1. Hf3Sb2S3 [P-62m, hexagonal]: PBE volume of the unit cell (Z = 1) 184.9 Å³, volume per atom 23.11 Å³
2. TiSiO4 [F-43m]: LDA volume of the unit cell 487.3 Å³, number of atoms in the cell 24
3. InGaAs2 [P3m1]: BLYP+D3 volume of the unit cell 108.4 Å³, number of formula units Z 1
4. NiCuSi2 [Cmcm, orthorhombic]: r2SCAN volume of the unit cell 603.8 Å³, number of atoms in the cell 48
5. KNaBa2Br6 [R3, rhombohedral]: r2SCAN volume of the unit cell (hexagonal axes) 1185 Å³, number of formula units Z 3, volume per atom 39.51 Å³
6. PdAlGe2Ir2Te3 [P21/c, monoclinic]: r2SCAN+rVV10 volume of the unit cell 735.8 Å³, number of formula units Z 4
7. SiGe [Ama2, orthorhombic]: PBEsol volume of the unit cell 340.8 Å³, number of formula units Z 8
8. CrTaO4 [I41md, tetragonal]: PBEsol volume of the unit cell (24 atoms) 258.2 Å³
9. Cu2Ni [P-3m1]: WC volume of the unit cell 32.78 Å³, number of formula units Z 1
10. β-Y2Si2O7 [C2/m]: optB88-vdW volume of the unit cell (22 atoms) 290.6 Å³
11. rhombohedral perovskite CsGeCl3: HSEsol volume of the unit cell (hexagonal axes, Z = 3) 467.7 Å³
12. Ti [Fm-3m]: r2SCAN volume of the unit cell (4 atoms) 69.51 Å³, volume per atom 17.38 Å³
13. Li3Sc3HfSe8 [R-3m]: r2SCAN volume of the unit cell (hexagonal axes) 989.1 Å³, number of atoms in the cell 45
14. Hf2ZrS5Se [P3m1, trigonal]: PET-OMAD-S+D3(BJ) (machine-learned potential) volume of the unit cell (Z = 1) 186.0 Å³
15. MgAuZn [Pnma, orthorhombic]: r2SCAN+rVV10 volume of the unit cell 207.5 Å³, number of formula units Z 4, volume per atom 17.29 Å³
16. L11 NiCu: EAM (force field) volume of the unit cell (hexagonal axes, 6 atoms) 67.95 Å³
17. KLiNb2O6 [R32, rhombohedral]: SevenNet-0 (machine-learned potential) volume of the unit cell (hexagonal axes, 30 atoms) 377.6 Å³
18. Ta10O11 [P4/mmm, tetragonal]: r2SCAN volume of the unit cell 271.5 Å³, number of formula units Z 1, volume per atom 12.93 Å³
19. VCo3B2 [P6/mmm, hexagonal]: r2SCAN volume of the unit cell (6 atoms) 55.85 Å³
20. chalcopyrite AgGaTe2: PBE volume of the unit cell (Z = 4) 503.5 Å³
21. Pt4SiGe3 [Pmm2]: HSE06 volume of the unit cell (8 atoms) 159.7 Å³
22. TiNi2Cu [Pmmn, orthorhombic]: r2SCAN volume of the unit cell (Z = 2) 94.40 Å³
23. TeO2 [Fdd2, orthorhombic]: TM volume of the unit cell 363.1 Å³, number of atoms in the cell 24
24. Zn(N3)2 [C2]: r2SCAN volume of the unit cell 394.5 Å³, number of atoms in the cell 28